Calculated properties

According to Boltzmann equation in r2SCAN, ordered Sr0.5Ca0.5O [R-3m, #166] (temperature: 300, grain: 20) has a mean lattice thermal conductivity at 300 K by the Boltzmann equation in r2SCAN of 8.51 W/(m K), a lattice thermal conductivity in its worst direction at 300 K by the Boltzmann equation in r2SCAN of 8.34 W/(m K), a ratio of the best direction's lattice thermal conductivity to the worst's at 300 K by the Boltzmann equation in r2SCAN of 1.03, a mean width of the phonons, as a share of their frequency, at 300 K by the Boltzmann equation in r2SCAN of 2.37 %, a share of the lattice thermal conductivity that is tunnelling between modes at 300 K by the Boltzmann equation in r2SCAN of 2.20 % and a mean lattice thermal conductivity in r2SCAN at 300 K in grains of 20 nm of 3.9 W/(m K).
According to Boltzmann equation in r2SCAN, In3S2 [C2/m, #12] (temperature: 300) has a mean lattice thermal conductivity at 300 K by the Boltzmann equation in r2SCAN of 0.58 W/(m K), a lattice thermal conductivity in its worst direction at 300 K by the Boltzmann equation in r2SCAN of 0.39 W/(m K), a ratio of the best direction's lattice thermal conductivity to the worst's at 300 K by the Boltzmann equation in r2SCAN of 1.99, a mean width of the phonons, as a share of their frequency, at 300 K by the Boltzmann equation in r2SCAN of 6.42 % and a share of the lattice thermal conductivity that is tunnelling between modes at 300 K by the Boltzmann equation in r2SCAN of 22.84 %.
According to Boltzmann equation in r2SCAN, sulvanite-type Cu3TaTe4 (temperature: 300) has a mean lattice thermal conductivity at 300 K by the Boltzmann equation in r2SCAN of 4.42 W/(m K), a lattice thermal conductivity in its worst direction at 300 K by the Boltzmann equation in r2SCAN of 4.42 W/(m K), a ratio of the best direction's lattice thermal conductivity to the worst's at 300 K by the Boltzmann equation in r2SCAN of 1.00, a mean width of the phonons, as a share of their frequency, at 300 K by the Boltzmann equation in r2SCAN of 1.24 % and a share of the lattice thermal conductivity that is tunnelling between modes at 300 K by the Boltzmann equation in r2SCAN of 0.98 %.
According to Boltzmann equation in r2SCAN, Sn17Ge6 [I-43m] (temperature: 300) has a mean lattice thermal conductivity at 300 K by the Boltzmann equation in r2SCAN of 7.48 W/(m K), a lattice thermal conductivity in its worst direction at 300 K by the Boltzmann equation in r2SCAN of 7.48 W/(m K), a ratio of the best direction's lattice thermal conductivity to the worst's at 300 K by the Boltzmann equation in r2SCAN of 1.00, a mean width of the phonons, as a share of their frequency, at 300 K by the Boltzmann equation in r2SCAN of 0.84 % and a share of the lattice thermal conductivity that is tunnelling between modes at 300 K by the Boltzmann equation in r2SCAN of 2.07 %.
According to Boltzmann equation in r2SCAN, B3 MgO (temperature: 300) has a mean lattice thermal conductivity at 300 K by the Boltzmann equation in r2SCAN of 126.69 W/(m K), a lattice thermal conductivity in its worst direction at 300 K by the Boltzmann equation in r2SCAN of 126.69 W/(m K), a ratio of the best direction's lattice thermal conductivity to the worst's at 300 K by the Boltzmann equation in r2SCAN of 1.00, a mean width of the phonons, as a share of their frequency, at 300 K by the Boltzmann equation in r2SCAN of 0.40 % and a share of the lattice thermal conductivity that is tunnelling between modes at 300 K by the Boltzmann equation in r2SCAN of 1.00 %. As measured, MgO (cubic, Fm-3m) has a thermal conductivity of 37.7 W/(m K) (311 K).
According to Boltzmann equation in r2SCAN, AgCuSiTe3 [Cc, #9] (temperature: 300) has a mean lattice thermal conductivity at 300 K by the Boltzmann equation in r2SCAN of 1.67 W/(m K), a lattice thermal conductivity in its worst direction at 300 K by the Boltzmann equation in r2SCAN of 1.57 W/(m K), a ratio of the best direction's lattice thermal conductivity to the worst's at 300 K by the Boltzmann equation in r2SCAN of 1.09, a mean width of the phonons, as a share of their frequency, at 300 K by the Boltzmann equation in r2SCAN of 3.63 % and a share of the lattice thermal conductivity that is tunnelling between modes at 300 K by the Boltzmann equation in r2SCAN of 6.21 %.
At the Boltzmann equation in r2SCAN+rVV10 level, zinc-blende CdTe [F-43m] (temperature: 300) shows a mean lattice thermal conductivity at 300 K by the Boltzmann equation in r2SCAN of 5.60 W/(m K), a lattice thermal conductivity in its worst direction at 300 K by the Boltzmann equation in r2SCAN of 5.60 W/(m K), a ratio of the best direction's lattice thermal conductivity to the worst's at 300 K by the Boltzmann equation in r2SCAN of 1.00, a mean width of the phonons, as a share of their frequency, at 300 K by the Boltzmann equation in r2SCAN of 2.70 % and a share of the lattice thermal conductivity that is tunnelling between modes at 300 K by the Boltzmann equation in r2SCAN of 1.59 %. In experiments on it, the thermal conductivity is 6.28 W/(m K) (zincblende, approximate).
According to Boltzmann equation in r2SCAN, LuVRh2SbAs [P-4m2, #115] (temperature: 300) has a mean lattice thermal conductivity at 300 K by the Boltzmann equation in r2SCAN of 9.15 W/(m K), a lattice thermal conductivity in its worst direction at 300 K by the Boltzmann equation in r2SCAN of 8.31 W/(m K), a ratio of the best direction's lattice thermal conductivity to the worst's at 300 K by the Boltzmann equation in r2SCAN of 1.15, a mean width of the phonons, as a share of their frequency, at 300 K by the Boltzmann equation in r2SCAN of 0.69 % and a share of the lattice thermal conductivity that is tunnelling between modes at 300 K by the Boltzmann equation in r2SCAN of 0.82 %.
At the Boltzmann equation in r2SCAN+rVV10 level, ScSb3Te6 [C2/m, #12] (temperature: 300) (remark: relaxed again to a volume 8% larger than its try's) shows a mean lattice thermal conductivity at 300 K by the Boltzmann equation in r2SCAN of 1.34 W/(m K), a lattice thermal conductivity in r2SCAN with dispersion forces at 300 K in the worst direction of 0.60 W/(m K), a ratio of the best direction's lattice thermal conductivity to the worst's at 300 K by the Boltzmann equation in r2SCAN of 2.96, a mean width of the phonons, as a share of their frequency, in r2SCAN with dispersion forces at 300 K of 2.3 % and a share of the lattice thermal conductivity that is tunnelling between modes at 300 K by the Boltzmann equation in r2SCAN of 11.14 %.
At the Boltzmann equation in r2SCAN level, MgCd2ZnSb4 [Pc, #7] (temperature: 300) shows a mean lattice thermal conductivity at 300 K by the Boltzmann equation in r2SCAN of 1.21 W/(m K), a lattice thermal conductivity in its worst direction at 300 K by the Boltzmann equation in r2SCAN of 1.10 W/(m K), a ratio of the best direction's lattice thermal conductivity to the worst's at 300 K by the Boltzmann equation in r2SCAN of 1.25, a mean width of the phonons, as a share of their frequency, at 300 K by the Boltzmann equation in r2SCAN of 4.18 % and a share of the lattice thermal conductivity that is tunnelling between modes at 300 K by the Boltzmann equation in r2SCAN of 10.48 %.
At the Boltzmann equation in r2SCAN level, CaZn2As2 [P-3m1, #164] (temperature: 300) shows a mean lattice thermal conductivity at 300 K by the Boltzmann equation in r2SCAN of 4.65 W/(m K), a lattice thermal conductivity in its worst direction at 300 K by the Boltzmann equation in r2SCAN of 3.33 W/(m K), a ratio of the best direction's lattice thermal conductivity to the worst's at 300 K by the Boltzmann equation in r2SCAN of 1.60, a mean width of the phonons, as a share of their frequency, at 300 K by the Boltzmann equation in r2SCAN of 2.14 % and a share of the lattice thermal conductivity that is tunnelling between modes at 300 K by the Boltzmann equation in r2SCAN of 3.36 %.
At the Boltzmann equation in r2SCAN level, IrPTe [Pca2_1, #29] (temperature: 300) shows a mean lattice thermal conductivity at 300 K by the Boltzmann equation in r2SCAN of 31.91 W/(m K), a lattice thermal conductivity in its worst direction at 300 K by the Boltzmann equation in r2SCAN of 28.51 W/(m K), a ratio of the best direction's lattice thermal conductivity to the worst's at 300 K by the Boltzmann equation in r2SCAN of 1.22, a mean width of the phonons, as a share of their frequency, in r2SCAN at 300 K of 0.2 % and a share of the lattice thermal conductivity that is tunnelling between modes at 300 K by the Boltzmann equation in r2SCAN of 0.14 %.